{"formula": "fourfold vacancy beside Mg in HfO2 at Δμ(O) = −2 eV", "xc": "VASP (PBEsol, Makov-Payne)", "thermal trap depth of the first electron [eV]": 1.08, "first-electron lattice relaxation energy E_rel [eV]": 1.09, "effective electron correlation energy U [eV]": 0.394}
{"formula": "vacancy on a fourfold site next to Ge and La in Y2O3 at a relative chemical potential Δμ(O) of −3 eV", "xc": "VASP (PBEsol, Makov-Payne)", "thermal trap depth of the first electron [eV]": 2.11, "optical trap depth of the first electron [eV]": 3.75}